First-principles data

Au3 Ba4 Ge20 in Pm-3n | revPBE+D3 | unit cell volume (54 atoms) 1259 Å³
Ag6 Ga3 Mg2 in P-1 | DFT (r2SCAN) | volume of the unit cell 194.0 Å³ | number of formula units Z 1 | volume per atom 17.64 Å³
Mg2Al2S3Te2 in P-3m1 | MACE-MPA-0+D3(BJ) (machine-learned potential) | volume of the unit cell (Z = 1) 214.1 Å³
Sb1 Ti3 in Pm-3m | DFT (r2SCAN) | unit cell volume 71.60 Å³ | number of atoms in the cell 4
Cu1 Pt3 in I4/mmm | HSE03 | unit cell volume 115.6 Å³ | number of formula units Z 2
NbMo3S2Se6 in P3m1 | vdW-DF3-opt2 | unit cell volume (12 atoms) 241.0 Å³
Al6 O11 Sr2 in Pnnm | r²SCAN0 | volume of the conventional unit cell (76 atoms) 885.4 Å³
S8 Tl1 V5 in Cm | DFT (r2SCAN) | unit cell volume 513.0 Å³ | number of formula units Z 2
B2 Cd1 F1 K1 O6 Zn2 in P-31c | DFT (r2SCAN) | cell volume (26 atoms) 330.2 Å³
NaCrSe2 in R-3m | MACE-MPA-0 (machine-learned potential) | cell volume (hexagonal axes) 255.2 Å³ | number of atoms in the cell 12
S1 Se3 Sr4 in P2/c | r²SCAN+rVV10 | volume of the conventional unit cell 473.4 Å³ | number of atoms in the cell 16
Fe4 Ni3 in I4/mmm | DFT (r2SCAN) | cell volume V 157.6 Å³ | number of atoms in the cell 14
F6 K2 Ru1 Ti1 in Fm-3m | OFR2 (remark: doubtful) | cell volume V 616.6 Å³ | number of formula units Z 4 | volume per atom 15.41 Å³
L12 MgAg3 in Pm-3m | optB88-vdW | cell volume V (Z = 1) 71.51 Å³
Cu2 Ge1 Hg1 S2 Se2 in C2 | r²SCAN+rVV10 | cell volume V 338.8 Å³ | number of formula units Z 2 | volume per atom 21.17 Å³
Bi8Te3 in R-3m | r²SCAN+rVV10 | cell volume (hexagonal axes) 1157 Å³ | number of atoms in the cell 33
O7 Sc2 Zr2 in Fd-3m | SevenNet-l3i5 (machine-learned potential) | volume of the conventional unit cell (Z = 8) 1095 Å³
wurtzite CdS in P63mc | DFT (PBE) | cell volume 104.4 Å³ | number of formula units Z 2
RbK2Cu3As2 in R-3m | MACE-MPA-0 (machine-learned potential) | unit-cell volume (hexagonal axes) 623.9 Å³ | number of formula units Z 3
Ag2 P2 Si1 in I-42d | r²SCAN+rVV10 | unit-cell volume 362.8 Å³ | number of atoms in the cell 20
Se3 Ta1 in P2_1/m | r²SCAN+rVV10 | unit cell volume (16 atoms) 349.6 Å³
PbHgS2 in P3m1 | SCAN | cell volume (Z = 1) 106.1 Å³ | volume per atom 26.52 Å³
I1 Li1 O4 in I4_1/a | DFT (r2SCAN) | conventional cell volume (24 atoms) 298.6 Å³
Ag2 Cl4 Mg1 in Fd-3m | r²SCAN+rVV10 | unit cell volume 1304 Å³ | number of atoms in the cell 56